Calculated properties

HfZrAl6 (Cmcm) | DFT (PBEsol) (remark: doubtful: it relaxed to a cell whose proportions differ from the given one's by over 8%) | volume of the conventional unit cell: 542.5 Å³ | number of formula units Z: 4
CBr3F3Ge (C2/m) | r²SCAN+D3(BJ) | unit-cell volume: 783.2 Å³ | number of formula units Z: 4
Sr$_3$SnSe$_4$ (Pm-3m) | PET-OMAD-S (machine-learned potential) | volume of the conventional unit cell: 231.5 Å³ | number of formula units Z: 1
Cd2In4Bi (P-1) | r2SCAN meta-GGA | unit cell volume: 189.0 Å³ | number of formula units Z: 1
FeIr3 (Pm-3m) | WC | unit-cell volume (4 atoms): 54.53 Å³
Cs$_4$MgI$_3$Br$_3$ (R3c) | r2SCAN meta-GGA | unit cell volume (hexagonal axes, Z = 6): 3063 Å³ | volume per atom: 46.41 Å³
AlB2-type uranium diboride | r2SCAN meta-GGA | unit cell volume: 33.42 Å³ | number of atoms in the cell: 3
Ir4Cu (I4/m) | HSE06 hybrid DFT | unit cell volume (Z = 2): 136.0 Å³
ordered Hf$_{0.5}$Zr$_{1.5}$Ni (P4mm) | mBEEF | cell volume V: 108.3 Å³ | number of atoms in the cell: 6
orthorhombic Cu$_2$MnGeSe$_4$ | MACE-MPA-0 (machine-learned potential) | unit cell volume: 366.7 Å³ | number of atoms in the cell: 16 | volume per atom: 22.92 Å³
sodium bismuth disulfide (NaBiS$_2$) (C2/c) | r²SCANh | conventional cell volume: 388.0 Å³ | number of formula units Z: 4
YbRu$_2$Ge$_2$ (I4/mmm) | DFT (PBEsol) | unit cell volume: 173.6 Å³ | number of atoms in the cell: 10 | volume per atom: 17.36 Å³
iodine(III) chloride (ICl$_3$) (P-1) | rev-vdW-DF2 | cell volume V (Z = 2): 238.4 Å³
Zn$_4$As$_2$S (P3m1) | DFT-LDA | unit cell volume: 154.8 Å³ | number of atoms in the cell: 7 | volume per atom: 22.11 Å³
Ta$_3$W$_4$Ti (Pmm2) | EAM (force field) | unit cell volume (8 atoms): 139.0 Å³ | volume per atom: 17.38 Å³
BaLaScO$_4$ (P4/nmm) | r2SCAN meta-GGA | cell volume: 222.9 Å³ | number of atoms in the cell: 14
Mg5Zn3 (P63/mcm) | r2SCAN meta-GGA | unit cell volume: 306.6 Å³ | number of formula units Z: 2
Ag(BF$_4$)F (P4/n) | DFT (PBE) | cell volume V (14 atoms): 194.0 Å³
B20 MnSi (P213) | DFT (PBEsol) | unit cell volume (8 atoms): 89.36 Å³
β-tungsten monoboride (Cmcm) | PET-OMat-S (machine-learned potential) | cell volume: 84.03 Å³ | number of atoms in the cell: 8
Nb$_2$GaSi (P6$_3$/mmc) | PET-OMAD-S (machine-learned potential) | volume of the conventional unit cell (8 atoms): 138.1 Å³
CsCl-type YIn | DFT (PBEsol) | unit cell volume (2 atoms): 50.93 Å³
Ti$_2$MoPt (P4/mmm) | DFT-LDA | cell volume (Z = 1): 59.57 Å³
L12 Ni$_3$Sn (Pm-3m) | r2SCAN meta-GGA | cell volume: 50.17 Å³ | number of formula units Z: 1 | volume per atom: 12.54 Å³
Pt$_3$Au (Pm-3m) | r2SCAN meta-GGA | unit cell volume (Z = 1): 63.16 Å³
Rb$_2$PdAs$_2$ (Cmcm) | DFT (PBEsol) | volume of the conventional unit cell: 597.5 Å³ | number of atoms in the cell: 20 | volume per atom: 29.88 Å³
Ni$_5$GaSb$_3$ (P-6m2) | r2SCAN meta-GGA | unit cell volume (Z = 1): 137.9 Å³
Ni$_2$CoTe$_2$ (R-3m) | r2SCAN meta-GGA | volume of the conventional unit cell (hexagonal axes, 15 atoms): 264.1 Å³
K$_2$NaBF$_6$ (Fm-3m) | r2SCAN meta-GGA | unit cell volume: 472.8 Å³ | number of atoms in the cell: 40
PdPt$_5$ (C2/m) | r2SCAN meta-GGA | conventional cell volume (12 atoms): 183.0 Å³ | volume per atom: 15.25 Å³
Ag2Ga2SSe3 (P1) | r2SCAN meta-GGA | unit cell volume (16 atoms): 381.6 Å³
CdCuAl$_4$O$_8$ (F-43m) | DFT (PBE) | volume of the conventional unit cell (56 atoms): 579.4 Å³